Computed values

At the r²SCAN+rVV10 with HSE06 band edges level, a fcc Ag(100) contact to anti-Ruddlesden–Popper Ca4Bi2O(001) (remark: this method failed a lab check: a barrier's change between two metals on one substrate) shows an electron barrier of 0.470 eV and a hole barrier of 0.453 eV.
At the r²SCAN+rVV10 with HSE06 band edges level, a fcc Ag(111) contact to monoclinic NiPS3(001) (remark: this method failed a lab check: a barrier's change between two metals on one substrate) shows an electron barrier of 0.961 eV and a hole barrier of 2.03 eV.
At the r²SCAN+rVV10 with HSE06 band edges level, Pa-3 PdSb2(100) on P41212 TeO2(101) (remark: this method failed a lab check: a barrier's change between two metals on one substrate) shows an electron barrier of 1.56 eV and a hole barrier of 2.56 eV.
According to r²SCAN+rVV10 with HSE06 band edges, Fm-3m Au(111) on Fm-3m Rb2S(110), fit 2 (remark: this method failed a lab check: a barrier's change between two metals on one substrate) has an electron barrier of 1.30 eV and a hole barrier of 1.66 eV.
At the r²SCAN+rVV10 with HSE06 band edges level, a CrB-type NiB(010) contact to orthorhombic Sr3Sn2O7(100) (remark: this method failed a lab check: a barrier's change between two metals on one substrate) shows an electron barrier of 1.43 eV and a hole barrier of 2.70 eV.
According to r²SCAN+rVV10 with HSE06 band edges, Fm-3m Co2FeGa(111) on P-3m1 SrMg2Sb2(0001) (remark: this method failed a lab check: a barrier's change between two metals on one substrate) has an electron barrier of 0.44 eV and a hole barrier of 0.86 eV.
At the r²SCAN+rVV10 with HSE06 band edges level, a C15 YPt2(110) contact to trigonal Er2O2Se(01-11) (remark: this method failed a lab check: a barrier's change between two metals on one substrate; 4f levels left out) shows an electron barrier of 1.16 eV and a hole barrier of 1.81 eV.
According to r²SCAN with HSE06 band edges, the Gd3Si5/InGaAs2(110) interface (remark: this method failed a lab check: a barrier's change between two contacts on one III–V crystal; this method failed a lab check: a barrier's change between two nitrides or other such compounds on Si or Ge; 4f levels left out) has an electron barrier of -0.05 eV and a hole barrier of 0.57 eV.
At the r²SCAN with HSE06 band edges level, the MoNi3/InAlP2(001) interface (remark: this method failed its lab check) shows an electron barrier of 1.10 eV and a hole barrier of 1.13 eV.
At the r²SCAN+rVV10 with HSE06 band edges level, P6/mmm YSi2(10-11) on R3c BiFeO3(11-20) (remark: this method failed a lab check: a barrier's change between two metals on one substrate) shows an electron barrier of 0.778 eV and a hole barrier of 2.60 eV.
At the r²SCAN+rVV10 with HSE06 band edges level, a cubic ScSb(100) contact to hexagonal MoTe2(0001) (remark: this method failed a lab check: a barrier's change between two metals on one substrate) shows an electron barrier of 0.30 eV and a hole barrier of 0.91 eV.
According to r²SCAN+rVV10 with HSE06 band edges, an α-Ti3AlC2(0001) contact to cubic CaS(100) (remark: this method failed a lab check: a barrier's change between two metals on one substrate) has an electron barrier of 0.165 eV and a hole barrier of 3.23 eV.
According to r²SCAN with HSE06 band edges, the Tl/InP(100) interface (remark: this method failed a lab check: a barrier's change between two contacts on one III–V crystal; this method failed a lab check: a barrier's change between two nitrides or other such compounds on Si or Ge) has an electron barrier of 0.637 eV and a hole barrier of 0.699 eV.
At the r²SCAN+rVV10 with HSE06 band edges level, Sn(100)/SnO2-terminated BaSnO3(001) shows an electron barrier of -0.217 eV.
According to r²SCAN with HSE06 band edges, the Ni2Ge/ZnSe(110) interface (remark: this method failed a lab check: a barrier's change between two contacts on one III–V crystal; this method failed a lab check: a barrier's change between two nitrides or other such compounds on Si or Ge) has an electron barrier of 0.69 eV and a hole barrier of 1.60 eV.
At the r²SCAN with HSE06 band edges level, the Au5Sn/AlGaN2(10-10) interface (remark: this method failed its lab check) shows an electron barrier of 1.84 eV and a hole barrier of 2.34 eV.